At the r2SCAN level, cubic Rb₄PbU₃O₁₂ (Im3̄m) shows a density of states effective mass for electrons of 22 mₑ, a conduction band effective density of states N_c at 300 K of 2.6e+21 cm^-3, a CB1–CB2 separation of 0.00 eV, a m_h* of 4.4 mₑ, a m*_DOS,h of 6.9 mₑ and a hole effective density of states (Nv) at 300 K of 4.5e+20 cm^-3.
At the r2SCAN level, tetragonal Fr₃ZnH₅ (I4/mcm) shows a density of states effective mass for electrons of 2.3 mₑ, a conduction band effective density of states N_c at 300 K of 8.8e+19 cm^-3, a CB1–CB2 separation of 0.00 eV, a m_h* of 0.70 mₑ, a m*_DOS,h of 0.68 mₑ and a hole effective density of states (Nv) at 300 K of 1.4e+19 cm^-3.
At the r2SCAN level, monoclinic SrAg₂SiSe₂S₂ (C2) shows a density of states effective mass for electrons of 0.27 mₑ, a conduction band effective density of states N_c at 300 K of 3.5e+18 cm^-3, a CB1–CB2 separation of 1.45 eV, a m_h* of 0.40 mₑ, a m*_DOS,h of 0.42 mₑ and a hole effective density of states (Nv) at 300 K of 6.8e+18 cm^-3.
According to r2SCAN, rhombohedral Pt₂In₁₄Ga₃O₈F₁₅ (R3̄) has a density of states effective mass for electrons of 1.3 mₑ, a conduction band effective density of states N_c at 300 K of 3.7e+19 cm^-3, a CB1–CB2 separation of 0.48 eV, a m_h* of 7.3 mₑ, a m*_DOS,h of 13 mₑ and a hole effective density of states (Nv) at 300 K of 1.1e+21 cm^-3.
At the r²SCAN+rVV10 level, monoclinic K₂HfBr₆ (P2₁/c) shows a density of states effective mass for electrons of 3.5 mₑ, a conduction band effective density of states N_c at 300 K of 1.6e+20 cm^-3, a CB1–CB2 separation of 0.00 eV, a m_h* of 5.1 mₑ, a m*_DOS,h of 11 mₑ and a hole effective density of states (Nv) at 300 K of 9.5e+20 cm^-3.
According to r2SCAN, cubic Fr₂NaRhF₆ (Fm3̄m) has a density of states effective mass for electrons of 4.9 mₑ, a conduction band effective density of states N_c at 300 K of 2.7e+20 cm^-3, a CB1–CB2 separation of 0.23 eV and an E(VB) − E(VB−1) of 0.00 eV.
At the r²SCAN+U level, Rb2KFeF6 (Fm-3m) shows a density of states effective mass for electrons of 27 mₑ, a conduction band effective density of states N_c at 300 K of 3.6e+21 cm^-3, an energy separation to the next conduction band of the same spin of 0.00 eV, an absolute energy difference between the majority- and minority-spin conduction band edges of 2.33 eV, a m_h* of 4.5 mₑ and a m*_DOS,h of 14 mₑ.
According to r²SCAN+U, triclinic FeGeF₆ (P1̄) has a density of states effective mass for electrons of 0.60 mₑ, a conduction band effective density of states N_c at 300 K of 1.2e+19 cm^-3, an energy separation to the next conduction band of the same spin of 0.61 eV, a m*_DOS,h of 25 mₑ, a hole effective density of states (Nv) at 300 K of 3.1e+21 cm^-3 and an energy separation to the next valence band of the same spin of 1.98 eV.
According to r²SCAN+rVV10, tetragonal RaMnSbF (P4/nmm) has a density of states effective mass for electrons of 3.6 mₑ, a conduction band effective density of states N_c at 300 K of 1.7e+20 cm^-3, an energy separation to the next conduction band of the same spin of 0.00 eV, a m_h* of 0.58 mₑ, a m*_DOS,h of 3.0 mₑ and a hole effective density of states (Nv) at 300 K of 1.3e+20 cm^-3.
At the r²SCAN+rVV10 level, Rb2PbSn2S4 (C2/m) shows a density of states effective mass for electrons of 1.1 mₑ, a conduction band effective density of states N_c at 300 K of 3.1e+19 cm^-3, a CB1–CB2 separation of 0.39 eV, a m_h* of 0.59 mₑ, a m*_DOS,h of 2.9 mₑ and a hole effective density of states (Nv) at 300 K of 1.2e+20 cm^-3.
At the r2SCAN level, tetragonal PuTa₄O₁₂ (I4/mmm) shows a density of states effective mass for electrons of 14 mₑ, a conduction band effective density of states N_c at 300 K of 1.3e+21 cm^-3, an energy separation to the next conduction band of the same spin of 0.05 eV, a m_h* of 7.1 mₑ, a m*_DOS,h of 6.2 mₑ and a hole effective density of states (Nv) at 300 K of 3.9e+20 cm^-3.
At the r2SCAN level, Cs2Mg3NpF12 (R-3m) shows a density of states effective mass for electrons of 27 mₑ, a conduction band effective density of states N_c at 300 K of 3.5e+21 cm^-3, an energy separation to the next conduction band of the same spin of 0.07 eV, a m*_DOS,h of 24 mₑ, a hole effective density of states (Nv) at 300 K of 2.9e+21 cm^-3 and an energy separation to the next valence band of the same spin of 0.17 eV.